With r²SCAN+rVV10 shifted to the HSE06 gap, we obtain for La2AgAlTe5 (Cmc21) a refractive index n along [100] at λ = 589 nm of 3.83, a refractive index n_b at 589 nm of 3.66 and a refractive index for 589 nm light polarised parallel to the c-axis of 3.75.

With r²SCAN shifted to the HSE06 gap, we obtain for BaCu2S2 (I41/amd) an ordinary-ray index of refraction at a wavelength of 589 nm of 2.39 and a refractive index for 589 nm light polarised parallel to the c-axis of 2.40.

Calculations on PrNdCl6 (P-6) with r²SCAN+rVV10 shifted to the HSE06 gap yield an ordinary-ray index of refraction at a wavelength of 589 nm of 1.95 and a refractive index for 589 nm light polarised parallel to the c-axis of 1.99.

With r²SCAN shifted to the HSE06 gap, we obtain for SrSnO3 (Cmcm) a refractive index n along [100] at λ = 589 nm of 1.99, a refractive index n_b at 589 nm of 1.95 and a refractive index for 589 nm light polarised parallel to the c-axis of 1.93.

Calculations on CaLaAgFeO6 (Pc) with r²SCAN+U shifted to the HSE06 gap yield a refractive index at 589 nm in a direction 10° from the a axis of 3.15, a refractive index n_b at 589 nm of 3.19 and a principal refractive index at 589 nm (axis inclined 27° to c) of 3.86.

Calculations on BiCuOSe (P4/nmm) with r²SCAN shifted to the HSE06 gap yield an ordinary-ray index of refraction at a wavelength of 589 nm of 4.20 and a refractive index for 589 nm light polarised parallel to the c-axis of 4.27.

Calculations on GeSb4Se7 (P-3m1) with r²SCAN+rVV10 shifted to the HSE06 gap yield an ordinary-ray index of refraction at a wavelength of 589 nm of 6.12 and a refractive index for 589 nm light polarised parallel to the c-axis of 6.40.

With r²SCAN shifted to the HSE06 gap, we obtain for Sr3Y2UN6 (C2/m) a refractive index at 589 nm normal to the ab plane of 2.74, a refractive index n along [100] at λ = 589 nm of 2.88 and a refractive index n_b at 589 nm of 2.89.